Computed values

Crystal  Symmetry  Case  Theory  Remark  Result  expt.
trigonal TiSiC2  P3m1  -  r²SCAN  -  atomic volume 12 A^3/atom  -
orthorhombic AuTe2I  Pmma  +1.5% biaxial strain parallel to (010)  r²SCAN  -  calculated electronic band gap 0.0 eV  -
monoclinic indium monoselenide  -  -  vdW-DF-cx  -  lowest q = 0 optical phonon frequency ν_opt (minus sign if imaginary) 48.01 cm^-1  -
Ac2Ti3Si2O13  Cm  -  r²SCAN  -  ρ 5.65 g/cm³; formation energy ΔEcp relative to the most competing phases 77 meV atom⁻¹; cohesive energy per atom 6.72 eV/atom  -
monoclinic BP3N6  Cc  spin-unpolarized  GGA-PBE  -  ρ 3.22 g/cm³; cohesive energy per atom 5.17 eV/atom  -
hexagonal barium selenide  P6_3/mmc  -  HSE  -  calculated smallest direct gap 3.30 eV  BaSe (phase not stated): smallest direct gap 3.66 eV (2 K, at X)
Cs3Fe4(PO4)4  Pm  -  r²SCAN  -  ρ 3.49 g/cm³; formation energy ΔEcp relative to the most competing phases 25 meV atom⁻¹; cohesive energy per atom 5.11 eV/atom; DOS at EF 0.45 per eV per atom  -
WICl2  Amm2  -  HSE06+D3  -  max. atomic moment 1.38 μB; magnetization 0.00 T; E(lowest non-FM order) − E(FM) -87 meV per magnetic atom  -
rock-salt TiN  Fm-3m  -  GGA-PBE  without LO-TO splitting  highest optical phonon frequency at Γ 507 cm^-1  -
orthorhombic KCuZrS3  Cmcm  -  r2SCAN+rVV10  -  calculated Kane parameter Ep for the transition across the lowest direct bandgap 0.15 eV  -
Cs2CuHgF6  I4/mmm  -  r²SCAN  -  calculated electronic band gap 1.7 eV  -
trigonal cesium tellurite  P-3  -  HSE  -  calculated smallest direct gap 4.85 eV  -
NaO3  Imm2  -  GGA-PBEsol  -  total magnetic moment per atom 0.0 μB/atom  -
monoclinic MnFeO2  C2/m  start: r²SCAN  spin-polarised G0W0@r2SCAN (with PBEsol+U's spin-orbit coupling added)  -  CBM exchange splitting Δex (G₀W₀/r²SCAN + SOC) 0.00 eV; spin-orbit-corrected offset of the lowest empty d level above EC in single-shot GW starting from r2SCAN 0.77 eV  -
orthorhombic ordered Ni2Ge0.5Si0.5  Pmn2_1  (100) face, 5.6-Å-thick slab  PET-MAD-S 1.6 (machine-learned potential)  -  specific surface energy 2.0 J/m2  -
tetragonal LaCuAl3  I4mm  -  r²SCAN  -  r2SCAN square-wire resistivity ρ (w = 8 nm, T = 300 K) 41.1 uOhm cm; κel(300 K) 51 W/mK  -
SnSi3  P3m1  -  r²SCAN  -  formation energy 0.2 eV/atom  -
rock-salt AgCl  Fm-3m  -  GFN1-xTB (tight binding)  -  calculated electronic band gap 1.9 eV  band gap 3.3 eV (rock-salt, indirect)
rhombohedral AgNCO  R3m  -  GGA-PBEsol  -  atomic volume 15 A^3/atom  -
alpha-boron  -  under uniaxial strain of -0.75% in the [1-100] direction  CHGNet 0.3.0 (machine-learned potential)  -  lowest q = 0 optical phonon frequency ν_opt (minus sign if imaginary) 221.3 cm^-1  -
tetragonal dimanganese boride  I4/mcm  -  GGA-PBEsol  -  formation energy -0.5 eV/atom  formation enthalpy -91.6 kJ/mol (tetragonal, 298 K)
ThCr2Si2-type SrPd2Sb2  -  -  r²SCAN  -  total magnetic moment per atom 0.0 μB/atom  -
rhombohedral KTiO2  R-3m  -  r2SCAN+rVV10  -  atomic volume 12 A^3/atom  -
tetragonal ordered Sn0.5Si0.5C  P-4m2  -3% biaxial strain parallel to (110)  MACE-MPA-0 (machine-learned potential)  -  strain energy per atom 18.67 meV atom⁻¹; average in-plane normal stress (+ tensile, − compressive) -7.687 GPa  -